Li₂HgSiSe₃Te (space group P1), P1 atomic arrangement with 67% mixed pairs
functional: r2SCAN
energy relative to the ordered Cm structure: -0.810 meV/atom